Mo2PdCu (space group P4mm) | r²SCAN | mean atomic volume: 14.5 Å^3/atom
Mg0.375Zn0.625SiP2 (space group I-42d), random alloy | r²SCAN | mean atomic volume: 19.6 Å^3/atom
B$_7$P$_2$Bi$_3$Sb$_2$ (space group R3m), at 7.5 GPa | r²SCAN+D3(BJ)-ATM | mean atomic volume: 16.0 Å^3/atom
strontium vanadium zinc fluoride SrVZnF$_6$ (space group P312) | WC | mean atomic volume: 14.5 Å^3/atom